{"formula": "CuMnCrS4", "sg": "Imma", "case": "at 300 K", "xc": "r²SCAN", "remark": "metallic, and in good metals electrons carry most of the heat; the lattice part leaves out scattering by electrons, so may be too high", "lattice thermal conductivity along the a axis within a single 100 nm grain [W/(m·K)]": 6.0, "b-axis lattice thermal conductivity of a single 100 nm grain [W/(m·K)]": 6.3, "phonon thermal conductivity in the c direction inside one 100 nm grain [W/(m·K)]": 6.0}